crystal, symmetry, method, n_∞, ion-clamped dielectric constant, refractive index at 589 nm, birefringence Δn at long wavelengths, Δn at 589 nm, direct absorption onset at α = 1 μm⁻¹ [eV]
Cs2GeTeS2, C2/m, r2SCAN+rVV10 shifted to the HSE06 gap, 2.08, 4.33, 2.20, 0.260, 0.362, 2.86